Calculated properties

Q: What does r²SCAN give for hexagonal Ti6FeSn2 [P-62m]?
A: The V_zz at the Fe nucleus is 8.95 ×10²¹ V/m², the asymmetry parameter of the electric field gradient at Fe is 0.04, the V_zz at the Sn nucleus is 19.2 ×10²¹ V/m² and the asymmetry parameter of the electric field gradient at Sn is 0.01.

Task: estimate the r2SCAN+rVV10 result for monoclinic AgS2Cl [C2/m].
Answer: V_zz at the Cl nucleus 8.26 ×10²¹ V/m², asymmetry parameter of the electric field gradient at Cl 0.47, Cl NQCC (absolute value) 16.3 MHz and Cl NQR frequency ν_NQR (highest line) 8.45 MHz

Q: What does r²SCAN give for tetragonal Ca2MnRh4P3 [P-4m2]?
A: The V_zz at the Ca nucleus is 1.00 ×10²¹ V/m², the asymmetry parameter of the electric field gradient at Ca is 0.58, the Ca NQCC (absolute value) is 0.982 MHz, the Ca NQR frequency ν_NQR (highest line) is 0.203 MHz, the V_zz at the Mn nucleus is 1.54 ×10²¹ V/m² and the asymmetry parameter of the electric field gradient at Mn is 0.00.

Q: What does r2SCAN+rVV10 give for triclinic La6CoI10 [P-1]?
A: The V_zz at the Co nucleus is 11.8 ×10²¹ V/m², the asymmetry parameter of the electric field gradient at Co is 0.12, the Co NQCC (absolute value) is 119 MHz and the Co NQR frequency ν_NQR (highest line) is 25.6 MHz.

Task: estimate the r2SCAN+rVV10 result for rhombohedral Rb2K2ZnSb2 [R-3m].
Answer: V_zz at the Rb nucleus 5.45 ×10²¹ V/m², asymmetry parameter of the electric field gradient at Rb 0.00, Rb NQCC (absolute value) 17.6 MHz, Rb NQR frequency ν_NQR (highest line) 8.80 MHz, V_zz at the K nucleus 0.33 ×10²¹ V/m² and asymmetry parameter of the electric field gradient at K 0.00

Task: estimate the r2SCAN+U result for tetragonal CH3CeO7S [P4_1].
Answer: V_zz at the C nucleus 4.44 ×10²¹ V/m², asymmetry parameter of the electric field gradient at C 0.55, V_zz at the S nucleus 0.77 ×10²¹ V/m², asymmetry parameter of the electric field gradient at S 0.72, S NQCC (absolute value) 1.30 MHz and S NQR frequency ν_NQR (highest line) 0.703 MHz

Q: What does r²SCAN give for NaLi2TcO4 [I-42m]?
A: The V_zz at the Na nucleus is 0.94 ×10²¹ V/m², the asymmetry parameter of the electric field gradient at Na is 0.00, the Na NQCC (absolute value) is 2.37 MHz, the Na NQR frequency ν_NQR (highest line) is 1.18 MHz, the V_zz at the Li nucleus is 0.24 ×10²¹ V/m² and the asymmetry parameter of the electric field gradient at Li is 0.01.

Q: What does r2SCAN+rVV10 give for monoclinic KAuPSeS2 [C2/m]?
A: The V_zz at the Se nucleus is 50.6 ×10²¹ V/m², the asymmetry parameter of the electric field gradient at Se is 0.10, the V_zz at the S nucleus is 16.9 ×10²¹ V/m², the asymmetry parameter of the electric field gradient at S is 0.95, the S NQCC (absolute value) is 28.4 MHz and the S NQR frequency ν_NQR (highest line) is 16.2 MHz.